Simulation summary

With r2SCAN + SOC, we obtain for holes in Sn2As2Te5 (space group P-3m1) (remark: The undoped crystal's own electrons and holes change the coefficient by 10 μV/K or more up to 10¹⁹ per cm³ at 300 K, up to 10²⁰ at 600 K and up to 10²⁰ at 900 K, and the second set's often at heavier doping and lower temperature too. Those values hang on the gap, and on giving electrons and holes the same relaxation time. r2SCAN usually makes a gap too narrow) an absolute Seebeck coefficient S(T = 900 K) at doping level N = 1e+20 cm⁻³ of 122 μV/K.

With HSE06 + SOC, we obtain for holes in Sn$_3$GeTe$_4$ (space group R3m, No. 160) an absolute Seebeck coefficient S(T = 900 K) at doping level N = 1e+18 cm⁻³ of 121 μV/K, an absolute Seebeck coefficient S(T = 900 K) at doping level N = 1e+19 cm⁻³ of 234 μV/K, an absolute Seebeck coefficient S(T = 900 K) at doping level N = 1e+20 cm⁻³ of 215 μV/K and an absolute Seebeck coefficient S(T = 900 K) at doping level N = 1e+21 cm⁻³ of 89 μV/K.

With r2SCAN + SOC, we obtain for electrons in AlN (space group Fm-3m) an absolute Seebeck coefficient S(T = 900 K) at doping level N = 1e+18 cm⁻³ of -632 μV/K, an absolute Seebeck coefficient S(T = 900 K) at doping level N = 1e+19 cm⁻³ of -434 μV/K, an absolute Seebeck coefficient S(T = 900 K) at doping level N = 1e+20 cm⁻³ of -244 μV/K and an absolute Seebeck coefficient S(T = 900 K) at doping level N = 1e+21 cm⁻³ of -102 μV/K.

With HSE06 + SOC, we obtain for electrons in Na$_3$P$_3$O$_6$N$_3$H$_3$·H$_2$O (space group C2, No. 5) an absolute Seebeck coefficient S(T = 900 K) at doping level N = 1e+18 cm⁻³ of -554 μV/K, an absolute Seebeck coefficient S(T = 900 K) at doping level N = 1e+19 cm⁻³ of -357 μV/K and an absolute Seebeck coefficient S(T = 900 K) at doping level N = 1e+20 cm⁻³ of -172 μV/K.

With HSE06 + SOC, we obtain for electrons in SrPtO$_3$ (space group Cmcm, No. 63) an absolute Seebeck coefficient S(T = 900 K) at doping level N = 1e+18 cm⁻³ of -846 μV/K, an absolute Seebeck coefficient S(T = 900 K) at doping level N = 1e+19 cm⁻³ of -648 μV/K, an absolute Seebeck coefficient S(T = 900 K) at doping level N = 1e+20 cm⁻³ of -450 μV/K and an absolute Seebeck coefficient S(T = 900 K) at doping level N = 1e+21 cm⁻³ of -254 μV/K.

With r2SCAN + SOC, we obtain for holes in AlPS$_4$ (space group P222, No. 16) an absolute Seebeck coefficient S(T = 900 K) at doping level N = 1e+18 cm⁻³ of 712 μV/K, an absolute Seebeck coefficient S(T = 900 K) at doping level N = 1e+19 cm⁻³ of 514 μV/K, an absolute Seebeck coefficient S(T = 900 K) at doping level N = 1e+20 cm⁻³ of 317 μV/K and an absolute Seebeck coefficient S(T = 900 K) at doping level N = 1e+21 cm⁻³ of 131 μV/K.

Calculations on holes in NaSmSe$_2$ (space group R-3m, No. 166) with r2SCAN + SOC yield an absolute Seebeck coefficient S(T = 900 K) at doping level N = 1e+18 cm⁻³ of 703 μV/K, an absolute Seebeck coefficient S(T = 900 K) at doping level N = 1e+19 cm⁻³ of 505 μV/K, an absolute Seebeck coefficient S(T = 900 K) at doping level N = 1e+20 cm⁻³ of 310 μV/K and an absolute Seebeck coefficient S(T = 900 K) at doping level N = 1e+21 cm⁻³ of 132 μV/K.

Calculations on electrons in Ba$_2$Si$_3$O$_8$ (space group P2$_1$/c, No. 14) with r2SCAN + SOC yield an absolute Seebeck coefficient S(T = 900 K) at doping level N = 1e+18 cm⁻³ of -537 μV/K, an absolute Seebeck coefficient S(T = 900 K) at doping level N = 1e+19 cm⁻³ of -340 μV/K and an absolute Seebeck coefficient S(T = 900 K) at doping level N = 1e+20 cm⁻³ of -152 μV/K.

Calculations on electrons in Na$_3$AuO$_2$ (space group P4$_2$/mnm, No. 136) with HSE06 + SOC yield an absolute Seebeck coefficient S(T = 900 K) at doping level N = 1e+18 cm⁻³ of -712 μV/K, an absolute Seebeck coefficient S(T = 900 K) at doping level N = 1e+19 cm⁻³ of -514 μV/K, an absolute Seebeck coefficient S(T = 900 K) at doping level N = 1e+20 cm⁻³ of -320 μV/K and an absolute Seebeck coefficient S(T = 900 K) at doping level N = 1e+21 cm⁻³ of -146 μV/K.

Calculations on holes in Cd$_2$Ru(CN)$_6$ (space group P-31m, No. 162) with r2SCAN + SOC yield an absolute Seebeck coefficient S(T = 900 K) at doping level N = 1e+18 cm⁻³ of 802 μV/K, an absolute Seebeck coefficient S(T = 900 K) at doping level N = 1e+19 cm⁻³ of 603 μV/K, an absolute Seebeck coefficient S(T = 900 K) at doping level N = 1e+20 cm⁻³ of 406 μV/K and an absolute Seebeck coefficient S(T = 900 K) at doping level N = 1e+21 cm⁻³ of 215 μV/K.

With HSE06 + SOC, we obtain for electrons in Ba2BiInS5 (space group Cmc21) an absolute Seebeck coefficient S(T = 900 K) at doping level N = 1e+18 cm⁻³ of -670 μV/K, an absolute Seebeck coefficient S(T = 900 K) at doping level N = 1e+19 cm⁻³ of -471 μV/K, an absolute Seebeck coefficient S(T = 900 K) at doping level N = 1e+20 cm⁻³ of -273 μV/K and an absolute Seebeck coefficient S(T = 900 K) at doping level N = 1e+21 cm⁻³ of -79 μV/K.

Calculations on holes in CaRhIn4 (space group Pmma) with HSE06 + SOC yield an absolute Seebeck coefficient S(T = 900 K) at doping level N = 1e+18 cm⁻³ of 2 μV/K, an absolute Seebeck coefficient S(T = 900 K) at doping level N = 1e+19 cm⁻³ of 2 μV/K, an absolute Seebeck coefficient S(T = 900 K) at doping level N = 1e+20 cm⁻³ of 2 μV/K and an absolute Seebeck coefficient S(T = 900 K) at doping level N = 1e+21 cm⁻³ of 1 μV/K.

With r2SCAN + SOC, we obtain for electrons in ZnIn2Te2S2 (space group P1) an absolute Seebeck coefficient S(T = 900 K) at doping level N = 1e+18 cm⁻³ of -447 μV/K, an absolute Seebeck coefficient S(T = 900 K) at doping level N = 1e+19 cm⁻³ of -260 μV/K and an absolute Seebeck coefficient S(T = 900 K) at doping level N = 1e+20 cm⁻³ of -142 μV/K.

Calculations on electrons in BaWO$_4$ (space group Cmcm, No. 63) with r2SCAN + SOC yield an absolute Seebeck coefficient S(T = 900 K) at doping level N = 1e+18 cm⁻³ of -679 μV/K, an absolute Seebeck coefficient S(T = 900 K) at doping level N = 1e+19 cm⁻³ of -482 μV/K, an absolute Seebeck coefficient S(T = 900 K) at doping level N = 1e+20 cm⁻³ of -294 μV/K and an absolute Seebeck coefficient S(T = 900 K) at doping level N = 1e+21 cm⁻³ of -147 μV/K.

With r2SCAN + SOC, we obtain for holes in Ca2Al(SO4)2ClF2·4H2O (space group I4/m) (remark: The holes are so heavy that they may hop rather than move in bands, which the calculation assumes) an absolute Seebeck coefficient S(T = 900 K) at doping level N = 1e+18 cm⁻³ of 848 μV/K, an absolute Seebeck coefficient S(T = 900 K) at doping level N = 1e+19 cm⁻³ of 650 μV/K, an absolute Seebeck coefficient S(T = 900 K) at doping level N = 1e+20 cm⁻³ of 451 μV/K and an absolute Seebeck coefficient S(T = 900 K) at doping level N = 1e+21 cm⁻³ of 254 μV/K.

With r2SCAN + SOC, we obtain for holes in Cs$_2$SnI$_6$ (space group Fm-3m, No. 225) (remark: The undoped crystal's own electrons and holes change the coefficient by 10 μV/K or more up to 10¹⁸ per cm³ at 300 K, up to 10¹⁹ at 600 K and up to 10²⁰ at 900 K, and the second set's often at heavier doping and lower temperature too. Those values, of which some even have their sign reversed, hang on the gap, and on giving electrons and holes the same relaxation time. r2SCAN usually makes a gap too narrow. HSE06 gives these bands a gap of 0.64 eV) an absolute Seebeck coefficient S(T = 900 K) at doping level N = 1e+18 cm⁻³ of -93 μV/K, an absolute Seebeck coefficient S(T = 900 K) at doping level N = 1e+19 cm⁻³ of -56 μV/K, an absolute Seebeck coefficient S(T = 900 K) at doping level N = 1e+20 cm⁻³ of 215 μV/K and an absolute Seebeck coefficient S(T = 900 K) at doping level N = 1e+21 cm⁻³ of 146 μV/K.

Calculations on electrons in half-Heusler ScPdBi with r2SCAN + SOC (remark: The undoped crystal's own electrons and holes change the coefficient by 10 μV/K or more up to 10¹⁹ per cm³ at 300 K, up to 10²⁰ at 600 K and up to 10²⁰ at 900 K, and the second set's often at heavier doping and lower temperature too. Those values, of which some even have their sign reversed, hang on the gap, and on giving electrons and holes the same relaxation time. HSE06 gives these bands a gap of 0.24 eV) yield an absolute Seebeck coefficient S(T = 900 K) at doping level N = 1e+18 cm⁻³ of 5 μV/K, an absolute Seebeck coefficient S(T = 900 K) at doping level N = 1e+19 cm⁻³ of -9 μV/K, an absolute Seebeck coefficient S(T = 900 K) at doping level N = 1e+20 cm⁻³ of -136 μV/K and an absolute Seebeck coefficient S(T = 900 K) at doping level N = 1e+21 cm⁻³ of -159 μV/K.

Calculations on holes in Ag3VSeS3 (space group R3m) with HSE06 + SOC yield an absolute Seebeck coefficient S(T = 900 K) at doping level N = 1e+18 cm⁻³ of 724 μV/K, an absolute Seebeck coefficient S(T = 900 K) at doping level N = 1e+19 cm⁻³ of 526 μV/K, an absolute Seebeck coefficient S(T = 900 K) at doping level N = 1e+20 cm⁻³ of 330 μV/K and an absolute Seebeck coefficient S(T = 900 K) at doping level N = 1e+21 cm⁻³ of 147 μV/K.

With HSE06 + SOC, we obtain for electrons in VO2F (space group Pnma) an absolute Seebeck coefficient S(T = 900 K) at doping level N = 1e+18 cm⁻³ of -847 μV/K, an absolute Seebeck coefficient S(T = 900 K) at doping level N = 1e+19 cm⁻³ of -649 μV/K, an absolute Seebeck coefficient S(T = 900 K) at doping level N = 1e+20 cm⁻³ of -451 μV/K and an absolute Seebeck coefficient S(T = 900 K) at doping level N = 1e+21 cm⁻³ of -255 μV/K.

With r2SCAN + SOC, we obtain for electrons in In$_2$GeSe (space group I-42d, No. 122) (remark: The undoped crystal's own electrons and holes change the coefficient by 10 μV/K or more up to 10¹⁸ per cm³ at 600 K and up to 10¹⁸ at 900 K, and the second set's often at heavier doping and lower temperature too. Those values hang on the gap, and on giving electrons and holes the same relaxation time. r2SCAN usually makes a gap too narrow. HSE06 gives these bands a gap of 0.43 eV) an absolute Seebeck coefficient S(T = 900 K) at doping level N = 1e+18 cm⁻³ of -94 μV/K and an absolute Seebeck coefficient S(T = 900 K) at doping level N = 1e+19 cm⁻³ of -94 μV/K.

With HSE06 + SOC, we obtain for electrons in LaAg$_3$Se$_3$ (space group R-3, No. 148) an absolute Seebeck coefficient S(T = 900 K) at doping level N = 1e+18 cm⁻³ of -435 μV/K, an absolute Seebeck coefficient S(T = 900 K) at doping level N = 1e+19 cm⁻³ of -243 μV/K and an absolute Seebeck coefficient S(T = 900 K) at doping level N = 1e+20 cm⁻³ of -91 μV/K.

Calculations on holes in Zn2GeSiN4 (space group I-42m) with r2SCAN + SOC yield an absolute Seebeck coefficient S(T = 900 K) at doping level N = 1e+18 cm⁻³ of 805 μV/K, an absolute Seebeck coefficient S(T = 900 K) at doping level N = 1e+19 cm⁻³ of 607 μV/K, an absolute Seebeck coefficient S(T = 900 K) at doping level N = 1e+20 cm⁻³ of 409 μV/K and an absolute Seebeck coefficient S(T = 900 K) at doping level N = 1e+21 cm⁻³ of 218 μV/K.

Calculations on electrons in Hg$_4$Te$_3$S (space group P-4m2, No. 115) with r2SCAN + SOC (remark: The undoped crystal's own electrons and holes change the coefficient by 10 μV/K or more up to 10¹⁸ per cm³ at 300 K, up to 10¹⁹ at 600 K and up to 10¹⁹ at 900 K, and the second set's often at heavier doping and lower temperature too. Those values hang on the gap, and on giving electrons and holes the same relaxation time. r2SCAN usually makes a gap too narrow) yield an absolute Seebeck coefficient S(T = 900 K) at doping level N = 1e+18 cm⁻³ of -61 μV/K, an absolute Seebeck coefficient S(T = 900 K) at doping level N = 1e+19 cm⁻³ of -80 μV/K and an absolute Seebeck coefficient S(T = 900 K) at doping level N = 1e+20 cm⁻³ of -84 μV/K.

With r2SCAN + SOC, we obtain for holes in hexagonal RhB (remark: The undoped crystal's own electrons and holes change the coefficient by 10 μV/K or more up to 10²¹ per cm³ at 300 K, up to 10²¹ at 600 K and up to 10²¹ at 900 K, and the second set's often at heavier doping and lower temperature too. Those values hang on the overlap, and on giving electrons and holes the same relaxation time. r2SCAN can close a real gap. HSE06 gives these bands no gap) an absolute Seebeck coefficient S(T = 900 K) at doping level N = 1e+18 cm⁻³ of 0 μV/K, an absolute Seebeck coefficient S(T = 900 K) at doping level N = 1e+19 cm⁻³ of 0 μV/K, an absolute Seebeck coefficient S(T = 900 K) at doping level N = 1e+20 cm⁻³ of 0 μV/K and an absolute Seebeck coefficient S(T = 900 K) at doping level N = 1e+21 cm⁻³ of 0 μV/K.